La3ZrSb5 (P6_3/mcm, hexagonal)
functional: r²SCAN+rVV10
vib. entropy (50 K): 55.8 J/(mol K)
vib. entropy (100 K): 158.4 J/(mol K)
vib. entropy (200 K): 296.1 J/(mol K)
vib. entropy (298 K): 382.5 J/(mol K)
vib. entropy (600 K): 537.3 J/(mol K)
vib. entropy (1000 K): 651.6 J/(mol K)

pseudowollastonite (CaSiO3) (C2/c)
functional: r2SCAN
vib. entropy (50 K): 5.0 J/(mol K)
vib. entropy (100 K): 21.5 J/(mol K)
vib. entropy (200 K): 57.5 J/(mol K)
vib. entropy (298 K): 88.5 J/(mol K)
vib. entropy (600 K): 157.5 J/(mol K)
vib. entropy (1000 K): 216.0 J/(mol K)
observed: CaSiO3 (phase not stated): standard entropy = 82 J/(mol K) (298 K)

Ca2NbWO6 (P2_1/c, monoclinic)
functional: r²SCAN+U
vib. entropy (50 K): 10 J/(mol K)
vib. entropy (100 K): 46 J/(mol K)
vib. entropy (200 K): 131 J/(mol K)
vib. entropy (298 K): 202 J/(mol K)
vib. entropy (600 K): 355 J/(mol K)
vib. entropy (1000 K): 478 J/(mol K)

BiPO4 (P2_1/m, monoclinic)
functional: r2SCAN
vib. entropy (50 K): 13.2 J/(mol K)
vib. entropy (100 K): 39.6 J/(mol K)
vib. entropy (200 K): 86.4 J/(mol K)
vib. entropy (298 K): 123.6 J/(mol K)
vib. entropy (600 K): 206.4 J/(mol K)
vib. entropy (1000 K): 276.6 J/(mol K)
observed: BiPO4 (monoclinic, P21/c): standard entropy = 123 J/(mol K)

La2Ta3O8S2 (Pnnm)
functional: r2SCAN
vib. entropy (50 K): 26 J/(mol K)
vib. entropy (100 K): 93 J/(mol K)
vib. entropy (200 K): 231 J/(mol K)
vib. entropy (298 K): 340 J/(mol K)
vib. entropy (600 K): 572 J/(mol K)
vib. entropy (1000 K): 754 J/(mol K)

TiBO3 (C2/c, monoclinic)
functional: r²SCAN+U
vib. entropy (50 K): 1.5 J/(mol K)
vib. entropy (100 K): 10.0 J/(mol K)
vib. entropy (200 K): 37.0 J/(mol K)
vib. entropy (298 K): 64.0 J/(mol K)
vib. entropy (600 K): 128.5 J/(mol K)
vib. entropy (1000 K): 185.5 J/(mol K)

ScAlWO6 (P-31c)
functional: r2SCAN
vib. entropy (50 K): 6.3 J/(mol K)
vib. entropy (100 K): 27.9 J/(mol K)
vib. entropy (200 K): 85.5 J/(mol K)
vib. entropy (298 K): 141.3 J/(mol K)
vib. entropy (600 K): 270.9 J/(mol K)
vib. entropy (1000 K): 378.0 J/(mol K)

Er3GaS6 (Cmc2_1, orthorhombic)
functional: r2SCAN
vib. entropy (50 K): 33 J/(mol K)
vib. entropy (100 K): 101 J/(mol K)
vib. entropy (200 K): 223 J/(mol K)
vib. entropy (298 K): 310 J/(mol K)
vib. entropy (600 K): 476 J/(mol K)
vib. entropy (1000 K): 601 J/(mol K)

LiMnFeF6 (P321, trigonal)
functional: r²SCAN+U
vib. entropy (50 K): 12.6 J/(mol K)
vib. entropy (100 K): 51.3 J/(mol K)
vib. entropy (200 K): 137.7 J/(mol K)
vib. entropy (298 K): 207.9 J/(mol K)
vib. entropy (600 K): 350.1 J/(mol K)
vib. entropy (1000 K): 461.7 J/(mol K)

TiTaAl (P6_3/mmc, hexagonal)
functional: r2SCAN
vib. entropy (50 K): 5.1 J/(mol K)
vib. entropy (100 K): 21.6 J/(mol K)
vib. entropy (200 K): 55.5 J/(mol K)
vib. entropy (298 K): 80.7 J/(mol K)
vib. entropy (600 K): 130.2 J/(mol K)
vib. entropy (1000 K): 167.7 J/(mol K)

YMnF5 (C2/c)
functional: r²SCAN+U
vib. entropy (50 K): 18.2 J/(mol K)
vib. entropy (100 K): 60.2 J/(mol K)
vib. entropy (200 K): 136.5 J/(mol K)
vib. entropy (298 K): 193.9 J/(mol K)
vib. entropy (600 K): 307.3 J/(mol K)
vib. entropy (1000 K): 394.1 J/(mol K)

BaHBr (P4/nmm)
functional: r²SCAN+rVV10
vib. entropy (50 K): 17.4 J/(mol K)
vib. entropy (100 K): 43.2 J/(mol K)
vib. entropy (200 K): 75.6 J/(mol K)
vib. entropy (298 K): 97.2 J/(mol K)
vib. entropy (600 K): 141.6 J/(mol K)
vib. entropy (1000 K): 177.6 J/(mol K)

KCaUCl6 (P-31c)
functional: r²SCAN+U
vib. entropy (50 K): 72.9 J/(mol K)
vib. entropy (100 K): 162.9 J/(mol K)
vib. entropy (200 K): 290.7 J/(mol K)
vib. entropy (298 K): 375.3 J/(mol K)
vib. entropy (600 K): 528.3 J/(mol K)
vib. entropy (1000 K): 641.7 J/(mol K)

Sr2BiNiO6 (I4/m, tetragonal)
functional: r²SCAN+U
vib. entropy (50 K): 18 J/(mol K)
vib. entropy (100 K): 66 J/(mol K)
vib. entropy (200 K): 163 J/(mol K)
vib. entropy (298 K): 240 J/(mol K)
vib. entropy (600 K): 397 J/(mol K)
vib. entropy (1000 K): 520 J/(mol K)

AsSeS (P2_1, monoclinic)
functional: r²SCAN+rVV10
vib. entropy (50 K): 24.0 J/(mol K)
vib. entropy (100 K): 49.5 J/(mol K)
vib. entropy (200 K): 88.2 J/(mol K)
vib. entropy (298 K): 114.9 J/(mol K)
vib. entropy (600 K): 165.0 J/(mol K)
vib. entropy (1000 K): 202.8 J/(mol K)

Mg6MnS8 (Fm-3m, cubic)
functional: r2SCAN
vib. entropy (50 K): 14 J/(mol K)
vib. entropy (100 K): 81 J/(mol K)
vib. entropy (200 K): 244 J/(mol K)
vib. entropy (298 K): 370 J/(mol K)
vib. entropy (600 K): 616 J/(mol K)
vib. entropy (1000 K): 806 J/(mol K)

Ba3SiS5 (I4/mcm, tetragonal)
functional: r²SCAN+rVV10
vib. entropy (50 K): 44.1 J/(mol K)
vib. entropy (100 K): 120.6 J/(mol K)
vib. entropy (200 K): 234.9 J/(mol K)
vib. entropy (298 K): 313.2 J/(mol K)
vib. entropy (600 K): 462.6 J/(mol K)
vib. entropy (1000 K): 575.1 J/(mol K)

reidite (ZrSiO4) (I4_1/a, tetragonal)
functional: r2SCAN
vib. entropy (50 K): 1.8 J/(mol K)
vib. entropy (100 K): 12.0 J/(mol K)
vib. entropy (200 K): 45.0 J/(mol K)
vib. entropy (298 K): 78.6 J/(mol K)
vib. entropy (600 K): 160.2 J/(mol K)
vib. entropy (1000 K): 231.0 J/(mol K)
observed: ZrSiO4 (zircon, I41/amd): standard entropy = 84 J/(mol K) (298 K)

Sn2P2Se6 (P2_1/c, monoclinic)
functional: r²SCAN+rVV10
vib. entropy (50 K): 74 J/(mol K)
vib. entropy (100 K): 171 J/(mol K)
vib. entropy (200 K): 305 J/(mol K)
vib. entropy (298 K): 394 J/(mol K)
vib. entropy (600 K): 561 J/(mol K)
vib. entropy (1000 K): 686 J/(mol K)

TlDyTe2 (R-3m, rhombohedral)
functional: r²SCAN+rVV10
vib. entropy (50 K): 46.8 J/(mol K)
vib. entropy (100 K): 100.4 J/(mol K)
vib. entropy (200 K): 164.8 J/(mol K)
vib. entropy (298 K): 204.0 J/(mol K)
vib. entropy (600 K): 273.2 J/(mol K)
vib. entropy (1000 K): 324.0 J/(mol K)

CdI2-type SiS2 (P-3m1)
functional: r²SCAN+rVV10
vib. entropy (100 K): 11.4 J/(mol K)
vib. entropy (200 K): 37.2 J/(mol K)
vib. entropy (298 K): 59.7 J/(mol K)
vib. entropy (600 K): 106.8 J/(mol K)
vib. entropy (1000 K): 144.0 J/(mol K)
observed: SiS2 (Ibam): standard entropy = 80.33 J/(mol K) (298 K)

VO2F (Cc, monoclinic)
functional: r2SCAN
vib. entropy (50 K): 4.0 J/(mol K)
vib. entropy (100 K): 16.8 J/(mol K)
vib. entropy (200 K): 47.6 J/(mol K)
vib. entropy (298 K): 74.4 J/(mol K)
vib. entropy (600 K): 132.4 J/(mol K)
vib. entropy (1000 K): 180.4 J/(mol K)

BeCdSi2P4 (I-4, tetragonal)
functional: r2SCAN
vib. entropy (50 K): 12.0 J/(mol K)
vib. entropy (100 K): 43.2 J/(mol K)
vib. entropy (200 K): 111.2 J/(mol K)
vib. entropy (298 K): 169.6 J/(mol K)
vib. entropy (600 K): 293.6 J/(mol K)
vib. entropy (1000 K): 392.0 J/(mol K)

LiSr2CoN2 (P42/mnm)
functional: r2SCAN
vib. entropy (50 K): 12.6 J/(mol K)
vib. entropy (100 K): 45.0 J/(mol K)
vib. entropy (200 K): 106.8 J/(mol K)
vib. entropy (298 K): 154.2 J/(mol K)
vib. entropy (600 K): 249.0 J/(mol K)
vib. entropy (1000 K): 323.4 J/(mol K)